{"formula": "Au2 Ca2 La1", "sg": "#127", "xc": "r2SCAN", "magnitude of the La quadrupole coupling constant [MHz]": 26.5, "position of the highest-frequency peak in the lanthanum NQR spectrum [MHz]": 5.67}
{"formula": "Cr1 Cs1 P2 S1 Se6", "sg": "#5", "xc": "r2SCAN+rVV10", "magnitude of the Cr quadrupole coupling constant [MHz]": 1.89, "position of the highest-frequency peak in the chromium NQR spectrum [MHz]": 0.945, "phosphorus electric field gradient (Vzz) [×10²¹ V/m²]": 3.28, "electric field gradient asymmetry η at the phosphorus nucleus": 0.16, "sulfur electric field gradient (Vzz) [×10²¹ V/m²]": -20.2, "electric field gradient asymmetry η at the sulfur nucleus": 0.67}